Computed values

At the r2SCAN with spin–orbit coupling level, CrSe4Tl4 [C2/m] shows a magnetic anisotropy energy (MAE) of 0.26 meV per magnetic atom and a spin magnetization of 0.13 T.